Nd2Zn6Sn3 (P-62m) by DFT-r2SCAN (remark: 4f moments left out) => net moment 0.00 μB/formula unit
La6Fe9Al5 (I4/mcm) by DFT-r2SCAN (remark: the magnetic order is undecided) => net magnetic moment 21.87 μB/formula unit
Pu4LuCo3 (I4/mcm) by PBEsol+SOC (remark: another spin order may be lower) => magnetic moment 17.49 μB per formula unit
Heusler LiPd2Ga (Fm-3m) by DFT-r2SCAN => magnetic moment per formula unit 0.00 μB